Computed values

[MACE-MPA-0 (machine-learned potential)] Ta3Pd2PtIn3 (space group P-62m): unit cell volume = 159.3 Å³, number of formula units Z = 1